Simulation summary

rutile CrO2 (P42/mnm); SevenNet-0 (machine-learned potential); volume of the unit cell (Z = 2) 60.29 Å³; volume per atom 10.05 Å³
hexagonal nickel oxide Ni₃O (P6₃22); r²SCAN (remark: doubtful); unit-cell volume 82.97 Å³; number of atoms in the cell 8